[HSE06+D3(BJ)] SiAs [R3m]: volume = 21.4 Å^3/atom
[r2SCAN] monoclinic Ca-Cu compound Ca4Cu [C2/m, no. 12]: volume = 35.0 Å^3/atom